First-principles data

[r2SCAN+D4] (C2N2)(Cl2) [R-3m]: cell volume (hexagonal axes) = 349.2 Å³, number of atoms in the cell = 18
[PBE] Be5Pd [F-43m]: cell volume = 214.3 Å³, number of atoms in the cell = 24
[PBE] rock-salt YAs: cell volume (Z = 4) = 197.8 Å³
[r2SCAN+rVV10] Rb2Pt(SeO3)2 [C2/m]: cell volume = 401.7 Å³, number of formula units Z = 2, volume per atom = 18.26 Å³
[r2SCAN+U] RaCo2(PO4)2 [P-3]: cell volume = 206.3 Å³, number of atoms in the cell = 13
[MACE-MPA-0 (machine-learned potential)] Hg6SSe2Te3 [Pm]: cell volume = 400.1 Å³, number of formula units Z = 1
[LDA] RbAlO2 [Fd-3m]: cell volume (Z = 8) = 508.5 Å³
[PET-OMat-S (machine-learned potential)] AcLaS4 [Cm]: cell volume (Z = 2) = 326.6 Å³
[r2SCAN+rVV10] Ba2InZrTe5 [Cmc21]: cell volume (Z = 4) = 1265 Å³
[MACE-MPA-0 (machine-learned potential)] Ni2Al3 [I4/mmm]: cell volume (10 atoms) = 126.5 Å³
[HSEsol] MgBe2P2 [P-3m1]: cell volume (Z = 1) = 70.10 Å³
[PBEsol] LuYO3 [P2/m]: cell volume (10 atoms) = 129.1 Å³
[r2SCAN+D3] HfAu3 [Pmmn]: cell volume (Z = 2) = 141.5 Å³
[r²SCAN] BaAlSi [P63/mmc]: cell volume = 166.9 Å³, number of formula units Z = 2
[r²SCAN] Rb3Sc(PO4)2 [P-3m1]: cell volume = 212.9 Å³, number of atoms in the cell = 14
[PBEsol] cubic Rb2KCrF6: cell volume = 678.9 Å³, number of formula units Z = 4, volume per atom = 16.97 Å³
[PBEsol] Ta3NbAu8 [Immm]: cell volume = 403.2 Å³, number of formula units Z = 2
[r²SCAN] LiAc4AsTe4 [R-3m]: cell volume (hexagonal axes) = 1062 Å³, number of atoms in the cell = 30
[HISS] InB3AsBi3 [Amm2]: cell volume (16 atoms) = 350.7 Å³
[PBEsol] YGaO3 [R3c]: cell volume (hexagonal axes) = 337.0 Å³, number of atoms in the cell = 30
[r2SCAN+rVV10] TaPO2N2 [P4322]: cell volume (Z = 4) = 241.7 Å³, volume per atom = 10.07 Å³
[PBEsol] SrAl2 [P6/mmm] (remark: doubtful): cell volume = 77.04 Å³, number of atoms in the cell = 3
[r2SCAN+rVV10] inverse trirutile V2WO6: cell volume = 187.9 Å³, number of atoms in the cell = 18
[LDA] Sc2BN3 [C2/m]: cell volume = 238.2 Å³, number of formula units Z = 4
[r2SCAN+rVV10] Ge2WO7 [P-1]: cell volume = 887.2 Å³, number of atoms in the cell = 80
[r2SCAN+rVV10] TiSeF8 [Pna21]: cell volume = 563.6 Å³, number of atoms in the cell = 40
[r²SCAN] Au2CuIn [Pmmn]: cell volume (Z = 2) = 136.4 Å³
[r²SCAN] SrVSb2 [R-3m]: cell volume (hexagonal axes) = 335.8 Å³, number of atoms in the cell = 12
[r²SCAN] YZr2N3 [I4/mmm]: cell volume = 153.6 Å³, number of atoms in the cell = 12
[HSE06+D3(BJ)] Nb3ReS8 [R3m]: cell volume (hexagonal axes) = 627.2 Å³, number of atoms in the cell = 36
[LDA] HgSiTe [Pmn21]: cell volume = 148.2 Å³, number of atoms in the cell = 6
[HSE06] ordered Cs0.5Rb0.5Na2As0.75P0.25 [Fmm2]: cell volume (64 atoms) = 2079 Å³